rhombohedral Na2UTiO6 (space group R3) by HSEsol → calculated minimum direct band gap 4.23 eV, D_calc 5.42 g/cm^3, signed distance to the hull of all other phases (positive above) 45 meV atom⁻¹
cubic Ca3AsN (space group Pm-3m), (110)-oriented surface, outermost layer half a plane of Ca, subsurface CaAsN, from the bulk band edges by HSE06 hybrid DFT (remark: The ionisation energy lies outside the usual range, so it may be wrong) → surface electron affinity (EA) 0.41 eV
trigonal Co2AlSi2 (space group P-3m1), (10-10)-oriented surface, outermost layer half a plane of Al, subsurface CoSi by r2SCAN meta-GGA → surface energy per unit area 1.94 J/m²
hexagonal Nb2FeC (space group P6_3/mmc), double counting: fixed, bands: pbesol, kelvin: 600 by PBEsol+DMFT at 600 K with a fixed double counting, paramagnetic → paramagnetic DMFT band gap 0.0 eV, DFT+DMFT mass enhancement factor 1.74, coefficient of the T-linear electronic heat capacity per formula unit in DMFT 16.2 mJ/(mol K²), maximum persistent local magnetic moment along one axis in the paramagnetic state (DMFT) 0.86 μB, largest equal-time local moment along one axis in DMFT 1.99 μB
cotunnite-type MnF2 by r²SCAN+U → density-of-states mass of conduction electrons 0.48 mₑ, effective density of states in the conduction band at 300 K 8.3e+18 per cm³, energy offset of the next same-spin conduction band 1.51 eV, effective mass of a hole (m*h) 13 mₑ, effective hole mass for density of states calculations 17 mₑ, effective density of states in the valence band at 300 K 1.7e+21 per cm³
ZrSnO4 (space group C2/c) by r2SCAN meta-GGA → second-order elastic constant C11 384 GPa, second-order elastic constant C12 102 GPa, second-order elastic constant C13 199 GPa, second-order elastic constant C22 296 GPa, second-order elastic constant C23 125 GPa, second-order elastic constant C33 322 GPa
orthorhombic LaNi2Al5 (space group Immm), (011)-oriented surface, outermost layer half a plane of La, subsurface Al by r2SCAN meta-GGA → surface energy per unit area 1.68 J/m²
tetragonal Ag2GaAlS4 (space group I-4), Al_Ga, growth conditions most conducive to defect formation by r²SCAN with HSE06 band edges → E_form at the VBM (q = 0) -0.03 eV
BiSbOTe2 (space group Cmc21) by r2SCAN meta-GGA → D_calc 7.075 g/cm^3, mean distance to the closest neighbouring atom 2.539 Å, lattice parameter a 4.090 Å, unit-cell parameter b 16.49 Å, unit-cell parameter c 8.381 Å, mean first-shell distance at the Te site 3.189 Å
La0.5In0.5Te (space group Fm-3m), chemically disordered alloy by r²SCAN+rVV10 → ΔHf -1.18 eV/atom
cubic RhPdAgSn (space group F-43m) by r2SCAN meta-GGA → Sn 5s electron count per atom (filled states) 1.4, band center ε_5s − EF of occupied Sn states -8.41 eV, Sn 5p electron count per atom (filled states) 2.7, band center ε_5p − EF of occupied Sn states -4.12 eV
melt-quenched amorphous (Ti0.29Te0.71)O2 by r²SCAN+rVV10 (remark: a learned potential made the glass; this method failed its lab check; its conductivities tend to be low) → AF thermal conductivity at 300 K 0.619 W/(m K), heat diffusivity at 300 K 0.287 mm²/s
tetragonal EuPd2Si2 (space group I4/mmm), Eu-151 Mossbauer data by r2SCAN meta-GGA → δIS (Eu, rel. to EuF3) -7.3 mm/s, quadrupole coupling eQV_zz at the Eu site -1.62 mm/s, principal EFG component Vzz at the Eu site -1.29 ×10²¹ V/m², quadrupole asymmetry parameter for europium 0.01
TiMoN2 (space group Pmmn), neutral N vacancy, N-rich by r2SCAN meta-GGA → E_form 2.60 eV
orthorhombic Rb2VCl5 (space group Fmm2) by r²SCAN+U+rVV10 shifted to the HSE06 gap → refractive index na at 589 nm 1.71, refractive index at 589 nm for light polarized along b 1.67, c-axis refractive index at 589 nm 1.68
zinc-blende AlP (space group F-43m), Si_Al by HSE06 hybrid DFT (remark: further charges may be stable) → (+1/0) level relative to the valence band maximum 2.24 eV, (+1/0) level's depth below the conduction band minimum 0.05 eV